DFT results

CdMnSeTe [R3m, No. 160]
functional: SCAN
remark: not the ground state
magnetic moment: 5.0 μB/formula unit